Computed values

BaCu2S2 [Pnma, No. 62]
functional: r²SCAN, harmonic, at constant volume
Cv (r2SCAN, harmonic, T = 298 K): 118.0 J/(mol K)

Hf2Mn4Ga3C3 [C2/c, No. 15]
functional: r2SCAN
convex hull distance ΔE_hull: 94 meV per atom
crystal binding energy relative to isolated atoms: 5.15 eV/atom
electronic DOS g(EF): 0.37 per eV per atom
bare linear specific-heat coefficient γb: 10.3 mJ/(mol K²)
crystallographic density Dx: 9.08 g/cm3
formation energy E_f calculated with spin–orbit coupling (SOC): -0.404 eV/atom

Ba2FeInO5 [Cmc21, No. 36]
functional: r²SCAN+U
isochoric heat capacity CV at T = 50 K: 45.9 J/(mol K)
isochoric heat capacity CV at T = 100 K: 99.0 J/(mol K)
isochoric heat capacity CV at T = 200 K: 162.0 J/(mol K)
isochoric heat capacity CV at T = 298 K: 189.9 J/(mol K)
isochoric heat capacity CV at T = 600 K: 214.2 J/(mol K)
isochoric heat capacity CV at T = 1000 K: 220.5 J/(mol K)

EuIrSi3 [I4mm]
functional: r2SCAN
isobaric heat capacity at 300 K: 116.0 J/(mol K)
heat capacity per unit mass at 300 K: 0.271 kJ/(kg K)
electronic contribution to the heat capacity: 2.0 J/(mol K)

Zr3Ni4Ge2 [P-62m]
functional: r2SCAN
convex hull distance ΔE_hull: 68 meV per atom
crystal binding energy relative to isolated atoms: 5.48 eV/atom
electronic DOS g(EF): 0.77 per eV per atom
bare linear specific-heat coefficient γb: 16.29 mJ/(mol K²)
crystallographic density Dx: 7.94 g/cm3

Ca4Co [Pm-3m, No. 221]
functional: PBEsol+DMFT
γ: 15.450 mJ/(mol K²)

FrNaIn2Bi2 [P-3m1, No. 164]
functional: r²SCAN+rVV10
convex hull distance ΔE_hull: 21 meV per atom
electronic DOS g(EF): 0.20 per eV per atom
bare linear specific-heat coefficient γb: 2.82 mJ/(mol K²)
crystallographic density Dx: 6.81 g/cm3
formation energy E_f calculated with spin–orbit coupling (SOC): -0.355 eV/atom

Cu8Ga2Al [C2/m, No. 12]
functional: r2SCAN
vibrational entropy at 50 K: 28 J/(mol K)
vibrational entropy at 100 K: 112 J/(mol K)
vibrational entropy at 200 K: 260 J/(mol K)
vibrational entropy at 298 K: 360 J/(mol K)
vibrational entropy at 600 K: 544 J/(mol K)
vibrational entropy at 1000 K: 684 J/(mol K)

La2RhCu3Sn4 [P-4m2, No. 115]
functional: r2SCAN
convex hull distance ΔE_hull: 37 meV per atom
crystal binding energy relative to isolated atoms: 4.35 eV/atom
electronic DOS g(EF): 0.46 per eV per atom
bare linear specific-heat coefficient γb: 10.8 mJ/(mol K²)
crystallographic density Dx: 8.03 g/cm3
formation energy E_f calculated with spin–orbit coupling (SOC): -0.551 eV/atom

Ta3NbC4 [Fmm2, No. 42]
functional: PBEsol+DMFT
γ: 16.304 mJ/(mol K²)

SrBi2Te4 [R-3m, No. 166]
functional: r²SCAN+rVV10
vibrational entropy at 50 K: 71.4 J/(mol K)
vibrational entropy at 100 K: 162.4 J/(mol K)
vibrational entropy at 200 K: 274.4 J/(mol K)
vibrational entropy at 298 K: 342.3 J/(mol K)
vibrational entropy at 600 K: 463.4 J/(mol K)
vibrational entropy at 1000 K: 552.3 J/(mol K)

CaMn2F6 [P42/mnm, No. 136]
functional: r²SCAN+U
isochoric heat capacity CV at T = 50 K: 41.4 J/(mol K)
isochoric heat capacity CV at T = 100 K: 102.6 J/(mol K)
isochoric heat capacity CV at T = 200 K: 171.9 J/(mol K)
isochoric heat capacity CV at T = 298 K: 197.1 J/(mol K)
isochoric heat capacity CV at T = 600 K: 216.9 J/(mol K)
isochoric heat capacity CV at T = 1000 K: 221.4 J/(mol K)

CrCo2 [Cmcm], (010) surface, 6.4 Å film
functional: PBEsol+DMFT
γ: 29.604 mJ/(mol K²)

Ag2Au5Zn [I4/mmm, No. 139]
functional: r2SCAN
convex hull distance ΔE_hull: 11 meV per atom
crystal binding energy relative to isolated atoms: 3.14 eV/atom
electronic DOS g(EF): 0.29 per eV per atom
bare linear specific-heat coefficient γb: 5.44 mJ/(mol K²)
crystallographic density Dx: 15.45 g/cm3
formation energy E_f calculated with spin–orbit coupling (SOC): -0.106 eV/atom

Ti2TaGe6 [C222, No. 21], (001) facet, 6.7 Å thick film
functional: PBEsol+DMFT
γ: 20.484 mJ/(mol K²)

TaRuPd4 [F-43m, No. 216], lattice parameters set to TaRuNi4 values
functional: PBEsol+DMFT
γ: 19.878 mJ/(mol K²)

NbVGe2Sb2 [P4mm, No. 99]
functional: r2SCAN
convex hull distance ΔE_hull: 35 meV per atom
crystal binding energy relative to isolated atoms: 4.25 eV/atom
electronic DOS g(EF): 0.25 per eV per atom
bare linear specific-heat coefficient γb: 3.54 mJ/(mol K²)
crystallographic density Dx: 8.09 g/cm3
formation energy E_f calculated with spin–orbit coupling (SOC): -0.262 eV/atom

KTiS2 [R-3m]
functional: r2SCAN
convex hull distance ΔE_hull: 34 meV per atom
crystal binding energy relative to isolated atoms: 4.45 eV/atom
electronic DOS g(EF): 0.29 per eV per atom
bare linear specific-heat coefficient γb: 2.72 mJ/(mol K²)
crystallographic density Dx: 2.99 g/cm3

Na3Si3N5 [P-1]
functional: r²SCAN, quasi-harmonic to first order, at constant pressure, with the electrons' part, if any
r2SCAN isobaric heat capacity at 300 K: 185 J/(mol K)

Ca2Sc3S6 [C2/m]
functional: r2SCAN
convex hull distance ΔE_hull: 10 meV per atom
crystal binding energy relative to isolated atoms: 5.38 eV/atom
electronic DOS g(EF): 0.30 per eV per atom
bare linear specific-heat coefficient γb: 7.7 mJ/(mol K²)
crystallographic density Dx: 2.87 g/cm3

BaIr2Co [R3m, No. 160]
functional: PBEsol+DMFT
γ: 51.88 mJ/(mol K²)

ZrF [R-3m, No. 166]
functional: r²SCAN+rVV10
convex hull distance ΔE_hull: 64 meV per atom
crystal binding energy relative to isolated atoms: 5.92 eV/atom
electronic DOS g(EF): 0.21 per eV per atom
bare linear specific-heat coefficient γb: 1.00 mJ/(mol K²)
crystallographic density Dx: 5.60 g/cm3

Zn2AuGaTe4 [I-42m, No. 121]
functional: r²SCAN+rVV10
isochoric heat capacity CV at T = 50 K: 90.4 J/(mol K)
isochoric heat capacity CV at T = 100 K: 151.2 J/(mol K)
isochoric heat capacity CV at T = 200 K: 184.8 J/(mol K)
isochoric heat capacity CV at T = 298 K: 192.8 J/(mol K)
isochoric heat capacity CV at T = 600 K: 197.6 J/(mol K)
isochoric heat capacity CV at T = 1000 K: 199.2 J/(mol K)

MgCuP [P4/nmm, No. 129]
functional: PET-OMAD-S (machine-learned potential)
lowest optical phonon frequency at Γ (imaginary shown as negative): 116.6 cm^-1
αV/3 (300 K): 21.20 ppm/K
CTE perpendicular to c at 300 K: 19.53 ppm/K
αc at 300 K: 24.55 ppm/K
Grüneisen parameter at 300 K: 2.298
heat capacity at constant pressure (300 K): 71.82 J/(mol K)